r²SCAN gives Ac1 La4 N5 in Immm a volume per atom of 19 A^3/atom. r²SCAN predicts that Al5 Ca1 Pd1 Rh1 in Imm2 has a volume per atom of 18 A^3/atom. r²SCAN predicts that Cu5 Ga1 Ni6 in Immm has a volume per atom of 11 A^3/atom. OFR2 predicts that As1 In6 P3 Sb2 in P3m1 (under uniaxial strain of +1% in the [0001] direction) has a volume per atom of 29 A^3/atom. r2SCAN+U gives Al1 Cr3 Li4 O8 in P2/m a volume per atom of 9 A^3/atom. r²SCAN gives Co1 Mo6 Ti1 in R-3m a volume per atom of 15 A^3/atom. r²SCAN gives N3 Na1 Zr2 in P6_3/mmc a volume per atom of 13 A^3/atom. r²SCAN predicts that orthorhombic perovskite PbRuO3 in Pnma has a volume per atom of 12 A^3/atom. PBEsol gives SrP6 in Fddd (at 1 GPa) a volume per atom of 19 A^3/atom. PET-OMat-S (machine-learned potential) gives Ba2 Co1 Cu2 O2 Se2 in I4/mmm a volume per atom of 19 A^3/atom. r2SCAN+rVV10 gives As2 La6 Sb3 Se1 in C2/m a volume per atom of 32 A^3/atom. r²SCAN gives MgAg6In5 in C2/m a volume per atom of 20 A^3/atom.